K2Na7Sb3 (P63/mmc) by HSEsol => total magnetic moment 0.00 μB/formula unit
TaPtTe3 (R-3m) by r2SCAN+rVV10 => magnetic moment per formula unit 0.00 μB
Sr2RuTlO6 (Fm-3m) by WC (remark: not the ground state) => magnetic moment 3.00 μB/formula unit
ZrGaAl2 (I4/mmm) by r2SCAN meta-GGA => magnetic moment per formula unit 0.00 μB
Mn2VCo6Ge3 (Immm) by r2SCAN meta-GGA (remark: another spin order may be lower) => magnetic moment 13.00 μB per formula unit
YBiPo2Se (R3m) by optB86b-vdW => total magnetic moment 0.00 μB/formula unit
PtCo2Cu3 (P-6m2) by PBEsol+SOC (remark: another spin order may be lower) => magnetic moment 3.41 μB/formula unit
KFeSSe (Cc) by DFT (PBE) (remark: not the ground state) => net magnetic moment 2.66 μB/formula unit
Li3Fe5S8 (P1) by r2SCAN meta-GGA => total magnetic moment 3.00 μB per formula unit
Li3TaTe4 (I-42m) by r2SCAN+rVV10 => net magnetic moment 0.00 μB/formula unit
Ta4Ni20Po3TeSe4 (Amm2) by r2SCAN+rVV10 => total spin moment per formula unit 0.00 μB
Co4N (Pm-3m) by DFT (PBE) => total spin moment per formula unit 6.36 μB
RhPtAs (Pnma) by r2SCAN meta-GGA => M_tot 0.00 μB per formula unit
24R-silicon carbide by r2SCAN+rVV10 => total spin moment 0.00 μB/formula unit
KNiPO4 (Pna21) by r2SCAN+U => magnetic moment 0.00 μB/formula unit
NiRu3Co4 (C222) by r2SCAN+rVV10 (remark: another spin order may be lower) => total magnetic moment 9.60 μB/formula unit
Ba3(BO3)P (R3m) by r2SCAN+rVV10 => total magnetic moment 0.00 μB/formula unit
Ca3LaGaSb4 (Immm) by r2SCAN meta-GGA => net magnetic moment 0.00 μB/formula unit
In2Te (P-3m1) by r2SCAN meta-GGA => magnetic moment 0.00 μB per formula unit
Sc2CrFeSi2C (Cm) by r2SCAN meta-GGA => net magnetic moment 0.00 μB/formula unit
Bi7AlSi8O28 (C2) by r2SCANh => total spin moment 0.00 μB per formula unit
Zr3P (Pnma) by DFT (PBEsol) => total spin moment per formula unit 0.00 μB
SrSiTeO6 (P312) by r2SCAN meta-GGA => total spin moment per formula unit 0.00 μB
CeNiIn4 (Cmcm) by r2SCAN meta-GGA => magnetic moment 0.00 μB/formula unit
La3Th (P21/m) by r2SCAN+rVV10 => M_tot 0.00 μB per formula unit
AgZnCr4Se8 (F-43m) by r2SCAN meta-GGA => total spin moment 11.21 μB/formula unit
Ag2CuSO4 (I4/mmm) by r2SCAN+D4 => total magnetic moment 0.00 μB per formula unit
La5Te4I2 (R-3m) by vdW-DF3-opt2 => magnetic moment per formula unit 0.00 μB
Sc3Te4 (R3m) by vdW-DF3-opt2 => magnetic moment 0.00 μB/formula unit
Cu2GaAlO4 (Pc) by HSE06 hybrid DFT => magnetic moment 0.00 μB/formula unit
Cs2KIrO6 (Fm-3m) by r2SCAN meta-GGA => total spin moment 0.00 μB/formula unit
double perovskite Sr2CaIrO6 by DFT-LDA (remark: not the ground state) => net magnetic moment 2.34 μB per formula unit